Simulation summary

hybrid DFT (HSE06) run on fluorite-type barium dibromide (Fm-3m) finished: minimum optical phonon frequency ω_min at the Γ point (imaginary modes negative) = 90.14 cm-1
r2SCAN+rVV10 run on cuprous iodide (P3m1) finished: Cu–I nearest-neighbor distance = 2.57 Å